CoTh2N3 in Immm, #71 by MACE-MPA-0 (machine-learned potential) → cell volume V 170.9 Å³, number of formula units Z 2
Hg2PoS in I-42d, #122 by r²SCAN+rVV10 → unit cell volume (Z = 4) 499.4 Å³, volume per atom 31.21 Å³
MoTiSi in Ima2, #46 by PET-MAD-S 1.6 (machine-learned potential) → unit cell volume (Z = 4) 176.9 Å³, volume per atom 14.74 Å³
Cu3Ni2Sr in P6/mmm, #191 by DFT-PBEsol → unit cell volume (6 atoms) 87.23 Å³
Cs2CuScCl6 in P-3m1 by DFT-PBEsol → unit-cell volume 267.4 Å³, number of formula units Z 1
Mg3B2N4 in Pnna, #52 by DFT-r2SCAN → unit-cell volume 517.7 Å³, number of formula units Z 4
LiO2Br in P42/ncm, #138 by r²SCAN+D3(BJ) → conventional cell volume 220.7 Å³, number of atoms in the cell 16
Al8RhSc2 in P4/mmm, #123 by DFT-r2SCAN → unit cell volume 186.7 Å³, number of formula units Z 1
delta-TiH2 by MS2 → cell volume (12 atoms) 85.50 Å³, volume per atom 7.125 Å³
MoW2GeSi5 in Cm, #8 by PET-OMAD-S (machine-learned potential) → volume of the conventional unit cell 244.8 Å³, number of atoms in the cell 18
YBCO-124 (Ba2YCu4O8) by r²SCAN+D4 → cell volume V (Z = 2) 399.3 Å³
β-HgS by PET-MAD-S 1.6 (machine-learned potential) → unit cell volume (Z = 4) 209.2 Å³
Ga5In3P2As6 in R3m, #160 by DFT-PBEsol → cell volume V (hexagonal axes) 1154 Å³, number of atoms in the cell 48
MnPSe in Pmn21 by DFT-HSE06 → volume of the conventional unit cell 84.79 Å³, number of formula units Z 2
Cu2Ga2SeS3 in I4/mmm by DFT-r2SCAN → volume of the unit cell 263.4 Å³, number of atoms in the cell 16, volume per atom 16.46 Å³
LiTiGa6 in P4/mmm by DFT-r2SCAN → unit cell volume 123.2 Å³, number of formula units Z 1